DFT results

Compound & Space group & Case & Functional & Result \\
\hline
Al$_{4}$SnS$_{7}$ & Pmn2$_{1}$, #31 & at 300 K & DFT-r2SCAN & median mean free path Λ of thermal energy carriers 97 nm; median speed of heat-carrying phonons 2.2 km s⁻¹; median phonon lifetime (heat-carrying modes) 38 ps \\
C7H8BrNO2 & P21/c & - & r2SCAN+rVV10 & nitrogen electric field gradient (V$_{zz}$) 2.74 ×10²¹ V/m²; EFG asymmetry (N) 0.48; absolute value of eQV_zz/h at the nitrogen nucleus 1.35 MHz; highest N NQR frequency 1.18 MHz; bromine electric field gradient (V$_{zz}$) -4.98 ×10²¹ V/m²; EFG asymmetry (Br) 0.40 \\
HfZrO$_{4}$ & P2$_{1}$, #4 & - & DFT-r2SCAN & largest longitudinal component of the piezoelectric stress tensor in any direction 1.44 C/m2; largest longitudinal piezoelectric charge coefficient 3.1 pC/N; largest shear component of the piezoelectric strain tensor 7.5 pC/N; absolute value of the hydrostatic piezoelectric modulus d$_{h}$ 7.7 pC/N; largest longitudinal open-circuit electric field per unit uniaxial stress 15.4 mV m/N; largest electromechanical coupling k_t² 2.8 % \\
Mn(NH$_{2}$SO$_{3}$)$_{2}$·4H$_{2}$O & P2$_{1}$/c, #14 & - & r2SCAN+U+rVV10 & effective mass of electrons at an angle of 15° to the crystallographic c axis 0.50 m_e; m$_{e}$* perpendicular to that axis 0.51 m_e \\
Sr$_{3}$Te$_{4}$O$_{11}$ & P$\bar{1}$, #2 & - & DFT-r2SCAN & E$_{hull}$ 0.0 meV/atom; cohesive energy per atom 4.50 eV atom⁻¹; ρ$_{calc}$ 5.22 g cm⁻³; energy of formation including the spin-orbit interaction -1.951 eV atom⁻¹ \\
TiVSn2S8 & P2/m & +1% biaxial strain in the (001) plane & r2SCAN+D3(BJ) & total magnetic moment per atom 0.08 Bohr magnetons per atom \\
Sc$_{2}$Rh$_{3}$Sn & P$\bar{3}$m1, #164 & - & DFT-r2SCAN & calculated band gap 0.00 eV \\
In$_{3}$Al$_{2}$P$_{2}$As$_{3}$ & Imm2, #44 & - & LAK & electron effective mass m* 0.12 m_e \\